Computed values

Formula; Space group; Case; Method; Remark; Result
substitutional Pb on the Si site at the GaP/Si(001) interface; -; 1.69×10¹⁴ atoms/cm²; HSE06; -; "ΔE_seg (bulk Si → interface) -0.04 eV; change in the band offsets of GaP relative to Si 0.12 eV"
YWC₂(001); Pnma; -; r2SCAN; -; work function φ 4.4 eV
HfAuIn; I4/mmm; -; r2SCAN; -; "mean net atomic charge of Au from Bader analysis -1.26 e; mean net atomic charge of In from Bader analysis 0.31 e"
Rh2FeSi; P4/mmm; -; r2SCAN; -; net magnetization 0.9 μB per atom
MgBe₂Se₃; Cc; at 300 kelvin; r2SCAN; -; "cutoff frequency for 50% of the phonon heat transport 57 cm-1; cutoff frequency for 90% of the phonon heat transport 145 cm-1"
Ca₂PaScBi₄; P2/m; -; r2SCAN+rVV10 shifted to the HSE06 gap; -; "calculated optical absorption onset relative to Eg 0.29 eV; direct absorption onset at α = 10 μm⁻¹ 1.04 eV; α at 589 nm (direct transitions only) 53 per μm; ideal PCE at 0.5 μm absorber thickness (direct transitions only) 7.9 %"
Ho2HfS5; Pnma; at 300 K; r2SCAN; -; "median mean free path of heat carriers 44 nm; median velocity of the phonons responsible for heat conduction 2.4 km s⁻¹; thermal-conductivity-weighted median phonon lifetime 17 ps"
SrAl₄O₇; C2/c; rubidium replacing strontium, substituted fraction x = 1/4; N12; doubtful: it includes the strain energy of another functional's geometry; substitution energy 5.1 eV
Zn₂SiO₄; I4̄2m; mobile electrons; r2SCAN + spin-orbit coupling; -; "thermoelectric power (TEP) at 900 K with doping of 1e+18 per cubic centimetre -510 μV K⁻¹; thermoelectric power (TEP) at 900 K with doping of 1e+19 per cubic centimetre -314 μV K⁻¹; thermoelectric power (TEP) at 900 K with doping of 1e+20 per cubic centimetre -137 μV K⁻¹"
Li₄CoRuO₆; C2; -; HSE06; -; "magnitude of the largest Ru magnetic moment within atomic spheres 1.66 μ_B; magnitude of the largest O magnetic moment within atomic spheres 0.12 μ_B"
Y2PdPt; P4/mmm; -; r2SCAN; -; "imaginary part of the interband dielectric function at 3 eV 5.0; imaginary part of the interband dielectric function at 5 eV 15"
Zn₂Ti₃O₈; P4₃32; indium replacing titanium; the study of a defect (r2SCAN, against HSE06's band edges, with one trapped carrier's self-interaction removed); -; "mid-gap defect formation energy in the most favourable chemical-potential limit 1.25 eV; mid-gap defect formation energy minimised over sites and allowed chemical potentials 1.25 eV"
Fr₄TcO₅; I4; -; r2SCAN; -; "energy above the ground-state hull 0.0 meV/atom; mass per unit volume 7.13 g cm⁻³; formation enthalpy with spin-orbit coupling -1.605 eV per atom"
GaB₃N₄; P4̄3m; -; WC; -; calculated energy gap 3.7 eV
Zr2ON2; P1; -; r2SCAN; -; "band gap pressure coefficient -3.2 meV/GPa; calculated band-gap deformation potential dE_g/d ln V 0.68 eV; calculated dE_g^dir/d ln V 0.18 eV; K 213 GPa"
tetragonal SeO₂(100) on a trigonal SiO₂(101̄0) substrate; -; -; r2SCAN+rVV10; -; minimum distance across the interface d_min 1.64 Å
Ba₂LaFe₃O₉(101̄1); P3̄m1; terminated by half a plane of FeO₂, with BaO beneath, from the bulk band edges; HSE06; -; surface EA 4.5 eV
Ag₂Ti₄O₉; C2/m; hydrogen interstitial defect, reservoirs: phases into which the host would decompose; r2SCAN with HSE06 band edges; -; formation energy with the Fermi level at midgap 0.86 eV
Zn₂Ga₆Sn; C2/m; -; r2SCAN; -; total DOS at the Fermi energy calculated with SOC 0.34 per eV per atom
θ-Al₂O₃; C2/m; migration of the Y_Al–V_Al pair, 3- charge state; r2SCAN; -; "migration barrier along [0 1 0] 3.07 eV; upper limit on E_mig for (1 0 0) in-plane diffusion 3.27 eV; upper bound on the 3D migration barrier 3.63 eV"
Co2CuAl2; R-3m; -; PBEsol; -; "density of states within about 0.4 eV of the Fermi energy 0.994 states/eV per atom; spin polarization ratio near the Fermi energy -39.43 %; max. atomic spin moment ms 0.927 μ_B"
Mg₂AsH; P2₁/m; -; r2SCAN; -; conduction-band effective mass 0.41 m_e
ordered In₀.₂₅Ga₀.₅Al₀.₂₅P; Pm; -; PET-OMat-S (machine-learned potential); -; volume 22 Å^3/atom
YAu₄; I4/m; -; r2SCAN; -; C16 -7.6 GPa